{"compound": "O2Sn", "space_group": "Pccn", "method": "rigid-ion Morse (force field)", "cell volume V [Å³]": 432.9, "number of formula units Z": 8, "volume per atom [Å³]": 18.04}
{"compound": "GaIY", "space_group": "P-3m1", "method": "rev-vdW-DF2", "cell volume V (6 atoms) [Å³]": 170.8}